Simulation summary

Calculations on rocksalt hafnium(IV) carbide with LDA+SOC yield a DOS within ~0.2 eV of EF of 0.135 states/eV per atom.
With DFT (LDA), we obtain for Lu3PbC (space group #221) (at the lattice parameters of Sc3PbC) a lowest q = 0 optical phonon frequency ν_opt (minus sign if imaginary) of 114.2 1/cm.